First-principles data

a-Si0.78La0.22O0.811N0.719 by r²SCAN+rVV10 (remark: a learned potential made the glass; this method failed its lab check; its conductivities tend to be low) -> Allen–Feldman thermal conductivity κAF at 300 K 0.806 W m⁻¹ K⁻¹, thermal diffusivity at 300 K 0.415 mm²/s
amorphous Si64Mg36 oxide by r²SCAN+rVV10 (remark: a learned potential made the glass; this method failed its lab check; its conductivities tend to be low) -> Allen–Feldman thermal conductivity κAF at 300 K 0.975 W m⁻¹ K⁻¹, thermal diffusivity at 300 K 0.483 mm²/s
a-Si52C23N25 (2.590 g/cm3) by r²SCAN+rVV10 (remark: a learned potential made the glass; this method failed its lab check; its conductivities tend to be low) -> Allen–Feldman thermal conductivity κAF at 300 K 1.14 W m⁻¹ K⁻¹, thermal diffusivity at 300 K 0.591 mm²/s
amorphous 67.1SiO2-22Y2O3-11MgO (mol%) by r²SCAN+rVV10 (remark: a learned potential made the glass; this method failed its lab check; its conductivities tend to be low) -> Allen–Feldman thermal conductivity κAF at 300 K 0.764 W m⁻¹ K⁻¹, thermal diffusivity at 300 K 0.361 mm²/s
amorphous Hf80Ba20 oxide by r²SCAN+rVV10 (remark: a learned potential made the glass; this method failed its lab check; its conductivities tend to be low) -> Allen–Feldman thermal conductivity κAF at 300 K 0.690 W m⁻¹ K⁻¹, thermal diffusivity at 300 K 0.301 mm²/s
a-Si45N55 (3.016 g/cm3) by r²SCAN+rVV10 (remark: a learned potential made the glass; this method failed its lab check; its conductivities tend to be low) -> Allen–Feldman thermal conductivity κAF at 300 K 1.44 W m⁻¹ K⁻¹, thermal diffusivity at 300 K 0.690 mm²/s
a-Si64N36 (2.818 g/cm3) by r²SCAN+rVV10 (remark: a learned potential made the glass; this method failed its lab check; its conductivities tend to be low) -> Allen–Feldman thermal conductivity κAF at 300 K 1.00 W m⁻¹ K⁻¹, thermal diffusivity at 300 K 0.505 mm²/s
amorphous 68.9SiO2-9.3Al2O3-10.9CaO-10.9GeO2 (mol%) by r²SCAN+rVV10 (remark: a learned potential made the glass; this method failed its lab check; its conductivities tend to be low) -> Allen–Feldman thermal conductivity κAF at 300 K 0.828 W m⁻¹ K⁻¹, thermal diffusivity at 300 K 0.456 mm²/s
a-As40S35Te25 by r²SCAN+rVV10 (remark: a learned potential made the glass; this method failed its lab check; its conductivities tend to be low) -> Allen–Feldman thermal conductivity κAF at 300 K 0.143 W m⁻¹ K⁻¹, thermal diffusivity at 300 K 0.108 mm²/s
a-Ge25Ga20As6Se49 by r²SCAN+rVV10 (remark: a learned potential made the glass; this method failed its lab check; its conductivities tend to be low) -> Allen–Feldman thermal conductivity κAF at 300 K 0.222 W m⁻¹ K⁻¹, thermal diffusivity at 300 K 0.147 mm²/s
melt-quenched amorphous Si$_{0.79}$Al$_{0.21}$O$_x$N$_y$ (N/(N+O) = 0.21) by r²SCAN+rVV10 (remark: a learned potential made the glass; this method failed its lab check; its conductivities tend to be low) -> Allen–Feldman thermal conductivity κAF at 300 K 1.06 W m⁻¹ K⁻¹, thermal diffusivity at 300 K 0.541 mm²/s
amorphous 64.4HfO2-13Nb2O5-22.6TiO2 (mol%) by r²SCAN+rVV10 (remark: a learned potential made the glass; this method failed its lab check; its conductivities tend to be low) -> Allen–Feldman thermal conductivity κAF at 300 K 0.838 W m⁻¹ K⁻¹, thermal diffusivity at 300 K 0.337 mm²/s
amorphous 57.1HfO2-20Y2O3-19.3Ta2O5-3.6La2O3 (mol%) by r²SCAN+rVV10 (remark: a learned potential made the glass; this method failed its lab check; its conductivities tend to be low) -> Allen–Feldman thermal conductivity κAF at 300 K 0.812 W m⁻¹ K⁻¹, thermal diffusivity at 300 K 0.333 mm²/s
amorphous 41.7Ta2O5-25Bi2O3-33.3TiO2 (mol%) by r²SCAN+rVV10 (remark: a learned potential made the glass; this method failed its lab check; its conductivities tend to be low) -> Allen–Feldman thermal conductivity κAF at 300 K 0.665 W m⁻¹ K⁻¹, thermal diffusivity at 300 K 0.295 mm²/s
a-Si82H18 (2.341 g/cm3) by r²SCAN+rVV10 (remark: a learned potential made the glass; this method failed its lab check; its conductivities tend to be low) -> Allen–Feldman thermal conductivity κAF at 300 K 0.647 W m⁻¹ K⁻¹, thermal diffusivity at 300 K 0.357 mm²/s
a-Si0.58Y0.37Al0.05O1.415N0.25 by r²SCAN+rVV10 (remark: a learned potential made the glass; this method failed its lab check; its conductivities tend to be low) -> Allen–Feldman thermal conductivity κAF at 300 K 0.781 W m⁻¹ K⁻¹, thermal diffusivity at 300 K 0.380 mm²/s
amorphous 25Ga2O3-45SnO2-30ZnO (mol%) by r²SCAN+rVV10 (remark: a learned potential made the glass; this method failed its lab check; its conductivities tend to be low) -> Allen–Feldman thermal conductivity κAF at 300 K 0.832 W m⁻¹ K⁻¹, thermal diffusivity at 300 K 0.323 mm²/s
a-Sb50Se25S25 by r²SCAN+rVV10 (remark: a learned potential made the glass; this method failed its lab check; its conductivities tend to be low) -> Allen–Feldman thermal conductivity κAF at 300 K 0.166 W m⁻¹ K⁻¹, thermal diffusivity at 300 K 0.124 mm²/s
amorphous 83SnO2·8.8Ga2O3·8.2In2O3 by r²SCAN+rVV10 (remark: a learned potential made the glass; this method failed its lab check; its conductivities tend to be low) -> Allen–Feldman thermal conductivity κAF at 300 K 0.805 W m⁻¹ K⁻¹, thermal diffusivity at 300 K 0.326 mm²/s
amorphous 94.7ZrO2-5.3La2O3 (mol%) by r²SCAN+rVV10 (remark: a learned potential made the glass; this method failed its lab check; its conductivities tend to be low) -> Allen–Feldman thermal conductivity κAF at 300 K 1.02 W m⁻¹ K⁻¹, thermal diffusivity at 300 K 0.404 mm²/s
a-Ge45Sb11Se29Te15 by r²SCAN+rVV10 (remark: a learned potential made the glass; this method failed its lab check; its conductivities tend to be low) -> Allen–Feldman thermal conductivity κAF at 300 K 0.184 W m⁻¹ K⁻¹, thermal diffusivity at 300 K 0.130 mm²/s